Calculated properties

BaSc2Pd9 (R-3m, no. 166); r2SCAN; (ρλ)_max (worst transport axis): 30.9 ×10⁻¹⁶ Ω m²
BaCdS2 (Pnma, no. 62); r²SCAN and r²SCAN+rVV10; ε∞: 5.54; lattice contribution to the static dielectric constant: 24.6; optical index n: 2.35; linear birefringence: 0.015; sub-bandgap reflectance: 0.163; electronic dipole polarizability: 15.1 Å³ per formula unit
Zn2GaAl (C2/m, no. 12); r2SCAN; minimum optical phonon frequency ω_min at the Γ point (imaginary modes negative): 69.54 cm^-1
CeY3Ag2 (P4/mmm, no. 123); HSE06 (remark: doubtful: the average over energy may be far from the value at the Fermi level itself, and can even change the other way); mean density of states in a window of roughly ±0.4 eV centred on EF: 0.815 states/eV per atom
VCoRhCu (F-43m, no. 216); r2SCAN; magnetization M: 0.00 μB per atom
SrNiPtSn2 (P4/nmm, no. 129); PBEsol; cell volume per atom: 21.6 Å³ per atom
Sc5Pt4Cu (P4/mmm); r2SCAN; Vzz(Cu): 1.40 ×10²¹ V/m²; asymmetry parameter of the electric field gradient at Cu: 0.00; size of the Cu NMR quadrupolar coupling CQ: 7.47 MHz; highest nuclear quadrupole resonance frequency of copper: 3.74 MHz
ScAgPo2 (P-3m1), at 300 K; r²SCAN+rVV10; wavenumber below which modes carry 50% of the heat in a polycrystal with 100 nm grains: 48 cm^-1; wavenumber below which modes carry 90% of the heat in a polycrystal with 100 nm grains: 169 cm^-1
Rb2Cr2O7 (C2/c, no. 15), conduction-band electrons; r²SCAN + SOC (remark: The electrons are so heavy that they may hop rather than move in bands, which the calculation assumes); S (300 K, doping 1e+18 cm⁻³): -785 uV/K; S (300 K, doping 1e+19 cm⁻³): -587 uV/K; S (300 K, doping 1e+20 cm⁻³): -388 uV/K; S (300 K, doping 1e+21 cm⁻³): -189 uV/K
Ta3Nb2Mo (P21/m, no. 11); r2SCAN; average partial charge on tantalum by Bader partitioning: 0.13 e; average partial charge on niobium by Bader partitioning: 0.13 e; average partial charge on molybdenum by Bader partitioning: -0.65 e
Ba2CaS3 (Immm, no. 71), on the lattice of Ba2SrS3; PBEsol; εs: 30.4
MgVPt6 (P4/mmm, no. 123); r2SCAN; elastic constant C11: 340 GPa; elastic constant C12: 178 GPa; elastic constant C13: 177 GPa; elastic constant C33: 334 GPa; elastic constant C44: 121 GPa; elastic constant C66: 125 GPa